DFT results

[r2SCAN+rVV10] NiGeSb in Pbca, (100) face, no spin: E_vac − E_F = 4.60 eV
[DFT (PBEsol)] Cr₄Ru, thin (100)-oriented layer, about 10 Å thick ({210} on the underlying cubic axes), with Ta for the outermost Cr: E_vac − E_F = 4.10 eV
[r2SCAN meta-GGA] TaRu3 in Pm-3m, (221) surface: E_vac − E_F = 4.43 eV
[r2SCAN+rVV10] Y₅SbTe₅ in C2/m, (010) face, Y₅SbTe₅ termination above Y₅SbTe₅: E_vac − E_F = 3.38 eV
[r2SCAN meta-GGA] YCo₂Ge₂ in I4/mmm, (001) face, half a plane of Y termination above Ge: E_vac − E_F = 2.86 eV
[DFT (PBEsol)] CrGe₂ in P6₂22, (11-21) face, no spin: E_vac − E_F = 4.44 eV
[r2SCAN meta-GGA] MgPt5Si in P4/mmm, (111) surface: E_vac − E_F = 4.95 eV
[DFT (PBEsol)] Mg₂Zr₂Ti in I4/mmm, (110) face, 6.4 Å film: E_vac − E_F = 3.67 eV